Ba2Lu2AgAuSe2Te4 in Amm2 / DFT-r2SCAN / calculated band gap: 1.0 eV
ordered ZrS0.5Te1.5 in P-3m1, no. 164 / PET-OMAD-S (machine-learned potential) (remark: doubtful: it includes the strain energy of another functional's geometry) / formation energy: -1.1 eV per atom
Th2U2N7 in Fd-3m, no. 227 / DFT-r2SCAN / field gradient Vzz (Th): -35.0 ×10²¹ V/m² / field gradient's asymmetry (Th): 0.00 / quadrupole coupling size (Th): 2631 MHz / highest NQR line (Th): 789 MHz
Ag6ZnGa in P-1 / DFT-r2SCAN / formation energy: 0.1 eV per atom
ordered Sr3Si0.5Ge0.5O in Imm2, no. 44 / DFT-r2SCAN / lowest optical phonon at the zone centre (negative if imaginary): 11.33 cm⁻¹
half-Heusler NbCoSb in F-43m / DFT-r2SCAN / interband ε2 (0.5 eV): 8.2 / interband ε2 (0.75 eV): 7.7 / interband ε2 (1 eV): 6.2 / interband ε2 (1.25 eV): 6.7 / interband ε2 (1.5 eV): 6.0 / interband ε2 (2 eV): 13
BaAl2O(BO3)2 in R32, no. 155, gap: HSE06, wavelength: 420, thickness: 500 / r²SCAN with independent particles and HSE06's gap, where absorption reaches 1 per μm (remark: 0.41 eV above the gap) / photon energy at which absorption reaches 1 per μm: 6.79 eV
SnPtS3Se in Cm, no. 8, uniaxially strained by +2% along [001] / HSE06+D3(BJ) / lowest optical phonon at the zone centre (negative if imaginary): 94.29 cm⁻¹
K2BaS12O12 in P2/c, no. 13 / DFT-r2SCAN / shear modulus: 6.7 GPa / Young's modulus: 17.5 GPa / Poisson ratio: 0.31 / density: 2.40 g/cm³ / hydrostatic bulk modulus: 14.6 GPa / universal anisotropy index: 0.87
Tl2TeCl2Br4 in C2/m, no. 12, Pb substituting for Tl, 1 of 8 replaced / DFT (LDA) (remark: doubtful: it includes the strain energy of another functional's geometry) / substitution energy: 0.9 eV
FrFeVF6 in Imma, no. 74 / r²SCAN+U / quadrupole coupling size (V): 10.6 MHz / highest NQR line (V): 2.26 MHz
WPt in Pmma, no. 51 / sX-LDA (remark: doubtful: the average over energy may be far from the value at the Fermi level itself, and can even change the other way) / density of states within about 0.2 eV of the Fermi level: 0.499 states/eV per atom
La2Ni4ZnP3 in P-4m2, no. 115 / DFT-r2SCAN / shear modulus: 63.7 GPa / Young's modulus: 165 GPa / Poisson ratio: 0.30 / density: 7.16 g/cm³ / hydrostatic bulk modulus: 135 GPa / universal anisotropy index: 0.42
In2Al3AsBi4 in R3m, no. 160 / optB88-vdW / volume: 34 Å³ per atom
BaVO3Cl in Pnma, no. 62 / DFT-r2SCAN / bulk over shear modulus: 2.10 / longitudinal sound speed: 4.62 km/s / transverse sound speed: 2.49 km/s / mean sound speed: 2.78 km/s / Debye temperature: 322 K / minimum lattice thermal conductivity: 0.81 W/(m K)
PbZr3O4F6 in Fm-3m, no. 225, at a temperature of 600 K / DFT-r2SCAN / median free path (heat carriers): 2.9 nm / median speed (heat carriers): 2.3 km/s / median lifetime (heat carriers): 1.1 ps
Ag(Se) solid solution / DFT-r2SCAN / slope of the stacking-fault energy: -2.920 mJ/m² per at.% / stacking-fault energy of the pure metal: 18.212 mJ/m² / volume added per dissolved atom: 5.091 Å³
La2Pd3ZnGe4 in P-4m2, no. 115 / DFT-r2SCAN / reflectance (450 nm): 45 % / reflectance (550 nm): 48 % / reflectance (633 nm): 46 % / reflectance (650 nm): 46 %
CaNi4Ir in Cmmm, no. 65 / DFT-r2SCAN / mean Bader charge (Ca): 1.39 e / mean Bader charge (Ni): -0.13 e / mean Bader charge (Ir): -0.87 e
orthorhombic CaTiO3 (010)/hexagonal CuScO2 (11-20) heterojunction / r²SCAN+rVV10 with HSE06 band edges / valence offset (film less substrate): -1.57 eV / conduction offset (film less substrate): -1.30 eV
RuPd5GeSi2 in Amm2 / DFT-PBEsol / formation energy: -0.6 eV per atom
LaMgRh in Pnma, no. 62 / DFT-r2SCAN / unscreened plasma energy of free electrons: 2.52 eV / least unscreened plasma energy over polarisations: 1.91 eV / lowest plasmon: 11.93 eV / sunlight absorbed by an opaque piece: 41 % / daylight through a 10 nm film: 23 % / width of hyperbolic range: 0.00 eV
Ba2CaPd3O6 in Fmmm, no. 69 / DFT-r2SCAN / field gradient Vzz (Ca): -0.16 ×10²¹ V/m² / field gradient's asymmetry (Ca): 0.83 / quadrupole coupling size (Ca): 0.158 MHz / highest NQR line (Ca): 0.031 MHz
Co5Ni in Cmmm / DFT-r2SCAN / colour CIELAB (L*): 82 / colour CIELAB (a*): 3 / colour CIELAB (b*): 3 / colour CIELAB (C*): 4